Calculated properties

With r2SCAN+rVV10, we obtain for palladium platinum nickel boride (PdPtNi4B2) [Amm2] a volume of the conventional unit cell (Z = 2) of 163.7 Å³.